With r2SCAN meta-GGA, we obtain for PdAg2Au in P4/mmm a unit-cell volume (Z = 1) of 66.64 Å³ and a volume per atom of 16.66 Å³.

With r2SCAN meta-GGA, we obtain for FeNi5Al2 in Cmmm, #65 a unit-cell volume of 179.2 Å³ and a number of formula units Z of 2.

Calculations on triclinic CaGe2O5 with HSE06 hybrid DFT yield a unit-cell volume of 182.7 Å³, a number of atoms in the cell of 16 and a volume per atom of 11.42 Å³.

With DFT-LDA, we obtain for Ca2FeI6 in Fm-3m, #225 a unit-cell volume of 1106 Å³ and a number of atoms in the cell of 36.

With r2SCAN meta-GGA, we obtain for Mg2PdZn2 in C2/c, #15 a unit-cell volume (Z = 4) of 330.6 Å³.

Calculations on ZrSiO4 in P21, #4 with rigid-ion Morse (force field) yield a unit-cell volume (Z = 2) of 122.7 Å³.

Calculations on V5W7Os4 in P2 with DFT (PBE) yield a unit-cell volume (Z = 1) of 239.0 Å³.

With r2SCAN+rVV10, we obtain for C5H3CuIN3S in P21/c, #14 a unit-cell volume (Z = 4) of 822.6 Å³.